- Pt2 S6 Sn1 (No. 12), chlorine on the sulfur site, most favourable growth environment for this defect, position 4i, (x, y, z) = (0.33, 0, 0.9): r²SCAN+rVV10 with HSE06 band edges (remark: further charges may be stable) formation energy with Fermi level in mid gap 0.61 eV